According to r2SCAN, tetragonal InY$_{2}$LaO (P4/mmm) has a bulk modulus B of 79 GPa.
According to MACE-MPA-0 (machine-learned potential), rhombohedral Ag$_{2}$Co$_{3}$Ta$_{2}$ (R3m) has a bulk modulus B of 124 GPa.
According to r2SCAN, rhombohedral Pt$_{9}$Y$_{2}$Ba (R$\bar{3}$m) has a bulk modulus B of 171 GPa.
According to PBEsol, tetragonal AlCuCo$_{2}$ (I4/mmm) has a bulk modulus B of 184 GPa.
According to HSE06, tetragonal AuCoLa$_{2}$C (P4/mmm) has a bulk modulus B of 101 GPa.
According to r2SCAN, monoclinic Na$_{3}$InP$_{2}$O$_{8}$ (C2/m) has a bulk modulus B of 81 GPa.
According to r2SCAN+U+rVV10, CdCl2-type nickel chloride has a bulk modulus B of 31 GPa. When it is measured, the bulk modulus is 25.3 GPa.
At the r2SCAN level, Ti3Mo2Al (P4/mmm) shows a bulk modulus B of 151 GPa.
According to PBEsol, orthorhombic Al$_{2}$Cu$_{3}$Pt$_{3}$ (Pmmm) has a bulk modulus B of 202 GPa.
At the r2SCAN level, orthorhombic InIr$_{2}$Ca$_{2}$ (Immm) shows a bulk modulus B of 90 GPa.
According to r2SCAN, tetragonal NiCo$_{2}$V (P4/mmm) has a bulk modulus B of 206 GPa.
According to r2SCAN, tetragonal ZnNi$_{12}$Fe$_{3}$ (P4/mmm) has a bulk modulus B of 206 GPa.